When CeNa2SbSe4 (space group P2/m) is calculated with r2SCAN+rVV10, the cell volume is 211.2 Å³, the number of formula units Z is 1 and the volume per atom is 26.40 Å³.
We ran r2SCAN on Mn2AsF (space group I2_12_12_1) and found that its cell volume (Z = 4) is 268.3 Å³.
When Al2Ga2NAs3 (space group P-4m2) is calculated with PBEsol, the cell volume is 155.7 Å³ and the number of formula units Z is 1.
We ran r2SCAN on Pd2AgKF8 (space group P2/m) and found that its cell volume is 186.7 Å³ and its number of atoms in the cell is 12.
We ran PW91 on rocksalt argentous fluoride (space group Fm-3m) and found that its cell volume is 125.2 Å³ and its number of atoms in the cell is 8.
When stannite Cu2CdSiTe4 (space group I-42m) is calculated with r2SCAN+rVV10, the cell volume (16 atoms) is 441.0 Å³.
When ordered Hf0.5Ti0.5O2 (space group I4_1md) is calculated with PBEsol, the cell volume (24 atoms) is 273.6 Å³.
We ran PBE on ordered Mg0.75Cd0.25O (space group Pm-3m) and found that its cell volume (8 atoms) is 87.63 Å³.
We ran PBEsol on Cr2V (space group Fd-3m) and found that its cell volume (Z = 8) is 291.4 Å³ and its volume per atom is 12.14 Å³.
We ran HSE06 on PdPt2Ir3 (space group P-1) and found that its cell volume is 86.75 Å³ and its number of formula units Z is 1.
When HgLaCsS3 (space group Cmcm) is calculated with r2SCAN+rVV10, the cell volume (Z = 4) is 725.5 Å³.
When Au2CaSnS3Te (space group Cm) is calculated with BEEF-vdW, the cell volume (Z = 2) is 456.3 Å³.